DFT results

monoclinic La2MgMoO6 (space group P21/c, monoclinic) by r2SCAN+U => shear modulus 71.7 GPa, Young's modulus 186 GPa, Poisson ratio 0.30, density 6.44 g/cm³, hydrostatic bulk modulus 154 GPa, universal anisotropy index 0.22
tetragonal BaIr4Si4 (space group I4/m, tetragonal) by DFT (r2SCAN) => shear modulus 62.0 GPa, Young's modulus 166 GPa, Poisson ratio 0.34, density 10.7 g/cm³, hydrostatic bulk modulus 169 GPa, universal anisotropy index 0.22